DFT results

According to r²SCAN, Cs2KSbF6 [Fm-3m, no. 225] has a unit cell volume (40 atoms) of 848.4 Å³ and a volume per atom of 21.21 Å³.
At the r²SCAN level, ScHf2Ga2 [P4/mbm, no. 127] shows a volume of the unit cell of 194.3 Å³, a number of atoms in the cell of 10 and a volume per atom of 19.43 Å³.